Computed values

crystal  space group  theory  volume of the conventional unit cell [Å³]  number of formula units Z
tetragonal Al2BP2As  No. 119  DFT-LDA  211.2  2